Computed values

zinc-blende ZnS, at a pressure of 2.5 GPa by GW (G0W0 from PBE) → calculated Eg^dir 3.530 eV; vs measured: ZnS (sphalerite, F-43m): band gap = 3.8 eV (p-type)
Ruddlesden-Popper O4Sr2Zr, uniaxially strained by -2.4% along [001], zero transverse strain by WC → calculated Eg^dir 3.103 eV